DFT results

Fe7Ti4Ge6 (Im-3m, No. 229); r²SCAN; net magnetic moment per formula unit 6.99 μB
MgNbIrZn (F-43m); r²SCAN; total spin moment 0.00 μB per formula unit